First-principles data

## BiScO2I2 (space group P4mm)
HSE06+D3(BJ) results
conventional cell volume: 129.2 Å³
number of atoms in the cell: 6
volume per atom: 21.53 Å³